Simulation summary

AlSbO3S in P-1 by r2SCAN+rVV10 => calculated direct band gap 1.78 eV
LiHgPu2O8 in Cmmm by r2SCAN+U => electric field gradient (EFG) V$_{zz}$ at lithium nuclei -0.25 ×10²¹ V/m², EFG asymmetry parameter η at the Li site 0.45, modulus of the lithium nuclear quadrupole coupling e²Qq/h 0.246 MHz, highest Li NQR frequency 0.127 MHz
Sc$_3$CuN in #74 by DFT-r2SCAN => interband contribution to ε$_2$ at 3 eV 11, interband contribution to ε$_2$ at 5 eV 8.2
1T-PtS$_2$, +1.12% shear strain between [1-100] and [0001] by HSE06+D3 => calculated band gap E$_g$ 1.32 eV [lab value: unstrained PtS2 (P-3m1): band gap 0.95 eV (layer-type structure)]
Mg$_6$ZnCoO$_8$ in #123, at 300 K by r2SCAN+U => frequency at which the normalised accumulated lattice thermal conductivity for 100 nm crystallites reaches 50% 213 cm⁻¹, frequency at which the normalised accumulated lattice thermal conductivity for 100 nm crystallites reaches 90% 407 cm⁻¹
Zr$_5$Ge$_3$ in #193 by DFT-PBEsol => atomic volume 19.3 Å3/atom
Ba$_2$Au$_3$Zn$_5$ in #72 by DFT-r2SCAN => nearest-neighbour Au–Zn distance 2.63 Å, shortest Zn–Zn bond length 2.65 Å, nearest-neighbour Ba–Au distance 3.38 Å
BSi$_2$As in #122, +0.5% biaxial strain in the (100) plane by DFT-HSE06 (remark: without LO-TO splitting) => highest optical phonon frequency at Γ 764 cm⁻¹
film of cubic LuNiSb(110) on perovskite YScO$_3$(100) by r2SCAN+rVV10 => work of interfacial separation 1.40 J m-2, shortest interfacial contact distance 2.01 Å, interface dipole Δ 0.69 eV
D03 Cu$_3$Al, (110) surface, outermost layer Cu$_3$Al, subsurface Cu$_3$Al by DFT-r2SCAN => Cu surface-atom displacement along the outward normal, referenced to the slab center -0.06 Å, Al surface-atom displacement along the outward normal, referenced to the slab center 0.11 Å
CuS$_3$O$_9$ in #9 by DFT-r2SCAN => mean atoms-in-molecules (AIM) basin volume for Cu 9.3 Å³, mean atoms-in-molecules (AIM) basin volume for S 7.3 Å³, mean atoms-in-molecules (AIM) basin volume for O 16.0 Å³
AgBS$_2$ in #122 by DFT-r2SCAN => energy spacing of the two uppermost valence bands 0.05 eV